DFT (PBEsol) run on Ga3 Rh1 Sc4 (P4/mmm), (110) surface, film thickness 4.7 Å finished: work function = 3.7 eV